Computed values

| Crystal | Symmetry | System | Theory | Remark | Result | measured |
|---|---|---|---|---|---|---|
| Hf2S3Se3Sn | P3m1 | - | rVV10 | - | bulk modulus 37 GPa | - |
| Na2In2(HPO4)4·H2O | P-1 | - | r²SCAN | - | energy above hull 0.0 meV/atom; cohesive energy 4.65 eV/atom; density 3.20 g/cm³ | Na2In2(PO3(OH))4(H2O) (phase not stated): density 3.217 g/cm³ (triclinic, calculated from X-ray cell) |
| YAl3N4 | Cm | Mn on Y's site | HSE06 | - | emission width at 300 K (hole capture at charge -1) 0.60 eV | - |
| GeO6Te2 | P21/c | antisite tellurium on the germanium sublattice | r²SCAN with HSE06 band edges | further charges may be stable | zero phonon line (electron capture at charge +1) 2.80 eV; relaxation energy (electron capture at charge +1) 1.23 eV; mean phonon energy (electron capture at charge +1) 67 meV; classical barrier to nonradiative capture (electron capture at charge +1) 0.50 eV; emission peak if radiative (electron capture at charge +1) 1.57 eV; emission width at 300 K (electron capture at charge +1) 0.73 eV | - |
| ordered AgGaTe1.5Se0.5 | C2 | (110)-oriented surface, Ag-terminated, with Te beneath, from the bulk band edges | r²SCAN+rVV10 | - | surface electron affinity 4.4 eV | - |
| FeHf2Ir | P4/mmm | - | r²SCAN | - | lattice constant a 4.530 Å; lattice constant c 3.252 Å | - |
| Mg3MnRh3 | R-3m | - | r²SCAN | - | calculated band gap 0.0 eV | - |
| N2NiSc2 | I4/mmm | - | r²SCAN | - | resistivity times mean free path along worst axis 74.6 ×10⁻¹⁶ Ω m² | - |
| amorphous As41Ge28Se31 | - | - | r²SCAN+rVV10 | a learned potential made the glass; its conductivities tend to be high | Cahill-Pohl minimum thermal conductivity at 300 K 0.36 W/(m K); Cahill-Pohl minimum thermal conductivity at high temperature 0.36 W/(m K); longitudinal speed of sound 2.77 km/s; transverse speed of sound 1.54 km/s | - |
| a-(Ge0.59Ti0.41)O2 | - | - | r²SCAN with HSE06's shift | a learned potential made the glass | calculated Tauc gap 4.549 eV; refractive index at 633 nm 1.917 | - |
| Te2YZn | Amm2 | - | r²SCAN+rVV10 | - | daylight through a 10 nm film 42 %; width of hyperbolic range 0.94 eV; mean interband ε2 from 800 to 2500 nm 0.42 | - |
| MgNb8O28Sn7 | C2 | - | r²SCANh | - | calculated band gap 3.0 eV | - |
| Fe0.25Zn0.75Ta2O6 | P42/mnm | random alloy | r²SCAN+U | - | formation energy -2.9 eV per atom | - |
| Au2Pd6Si | Amm2 | - | r²SCAN | - | field gradient Vzz (Si) 1.86 ×10²¹ V/m² | - |
| Li2AuSb | F-43m | - | r²SCAN | - | states at the Fermi level 0.049 per eV per atom | - |
| B2BeO14Si3Sr4 | P1 | - | r²SCAN | - | static dielectric constant 8 | - |